When Cu2GaSe3 (Imm2) is calculated with DFT (r2SCAN), the DOS at EF is 0.50 per eV per atom.
When orthorhombic Ir2TiHf (Cmcm) is calculated with DFT (r2SCAN), the DOS at EF is 0.60 per eV per atom.
When tetragonal SrBa2Ge2 (P4/mbm) is calculated with DFT (r2SCAN), the DOS at EF is 0.95 per eV per atom.
When tetragonal AlIn2 (I4/mcm) is calculated with DFT (r2SCAN), the DOS at EF is 0.41 per eV per atom.
When Zr3N2 (R-3m) is calculated with DFT (r2SCAN), the DOS at EF is 0.40 per eV per atom.
We ran DFT (r2SCAN) on monoclinic Ga4Au5Cu (C2/m) and found that its DOS at EF is 0.31 per eV per atom.
When rhombohedral ThY3Li4S8 (R-3m) is calculated with DFT (r2SCAN), the DOS at EF is 0.23 per eV per atom.
When tetragonal AuZr2Hf (P4mm) is calculated with DFT (r2SCAN), the DOS at EF is 0.63 per eV per atom.
We ran DFT (r2SCAN) on orthorhombic In4RhCoSr2 (Amm2) and found that its DOS at EF is 0.50 per eV per atom.
When monoclinic W3Ta4Ti4 (C2/m) is calculated with DFT (r2SCAN), the DOS at EF is 0.89 per eV per atom.
We ran DFT (r2SCAN) on orthorhombic Ag2Ca5Si2 (Cmce) and found that its DOS at EF is 0.53 per eV per atom.
When orthorhombic RuYSi2 (Pnma) is calculated with DFT (r2SCAN), the DOS at EF is 0.42 per eV per atom.
We ran DFT (r2SCAN) on Zr3Te (P42/n) and found that its DOS at EF is 0.75 per eV per atom.
We ran DFT (r2SCAN) on tetragonal Rh2LaGeP (P4/nmm) and found that its DOS at EF is 0.56 per eV per atom.
When YCo4Al (F-43m) is calculated with DFT (r2SCAN), the DOS at EF is 1.12 per eV per atom.
We ran DFT (r2SCAN) on monoclinic Al4Pd2La3 (C2/m) and found that its DOS at EF is 0.40 per eV per atom.
When tetragonal InCu2BaS4 (I-42m) is calculated with DFT (r2SCAN), the DOS at EF is 0.35 per eV per atom.
When orthorhombic BiGaAu2 (Pmmn) is calculated with DFT (r2SCAN), the DOS at EF is 0.36 per eV per atom.
When monoclinic PdRh3B2 (C2/m) is calculated with DFT (r2SCAN), the DOS at EF is 0.60 per eV per atom.
We ran DFT (r2SCAN) on orthorhombic AlInCa3 (Cmcm) and found that its DOS at EF is 0.46 per eV per atom.